Calculated properties

formula  symmetry  theory  unit cell volume [Å³]  number of atoms in the cell
TcPd2PtO6  Cmmm  OFR2  222.5  20